At the r2SCAN+rVV10 level, Rb2TlCl3 (space group Immm) shows a calculated least direct gap of 4.40 eV and a calculated band gap with spin-orbit coupling of 3.86 eV. At the HSE06 level, NdBiTeO6 (space group P212121) (remark: 4f levels left out) shows a calculated least direct gap of 4.62 eV. According to HSE06, Sn$_{3}$WO$_{6}$ (space group R-3) has a calculated least direct gap of 1.65 eV, a calculated band gap with spin-orbit coupling of 1.15 eV, a density of 7.06 g/cm³ and an energy above competing phases of 141 meV/atom. According to HSE06, TlLaCr$_{2}$O$_{8}$ (space group P4/nnc) has a calculated least direct gap of 3.75 eV, a calculated band gap with spin-orbit coupling of 3.75 eV and a calculated least direct gap with spin-orbit coupling of 3.75 eV. According to HSE06, Y$_{3}$U$_{2}$O$_{10}$ (space group C2/m) has a calculated least direct gap of 1.79 eV and a calculated band gap with spin-orbit coupling of 1.59 eV. According to HSE06, Sr2TmNbO6 (space group Imm2) (remark: 4f levels left out) has a calculated least direct gap of 4.54 eV. According to HSE06, K$_{5}$Pb$_{2}$F$_{13}$ (space group C2/m) has a calculated least direct gap of 4.96 eV, a calculated band gap with spin-orbit coupling of 4.98 eV and a calculated least direct gap with spin-orbit coupling of 4.99 eV. According to r2SCAN, Ga2Ge3N4 (space group P1) has a calculated least direct gap of 1.41 eV. According to HSE06, monoclinic AlNbO$_{4}$ has a calculated least direct gap of 4.92 eV and a calculated band gap with spin-orbit coupling of 4.67 eV. At the r2SCAN+U level, ZnMn$_{2}$O$_{4}$ (space group Cm) shows a calculated least direct gap of 1.02 eV. In the lab, ZnMn2O4 (spinel, I41/amd) shows a band gap of 1.7 eV (p-type). At the HSE06 level, SrYAgTe$_{2}$Se (space group Cmcm) shows a calculated least direct gap of 1.94 eV, a calculated band gap with spin-orbit coupling of 1.37 eV and a calculated least direct gap with spin-orbit coupling of 1.79 eV. At the HSE06 level, Gd2Hf2O5S2 (space group I4/mmm) shows a calculated least direct gap of 3.44 eV and a calculated band gap with spin-orbit coupling of 3.38 eV.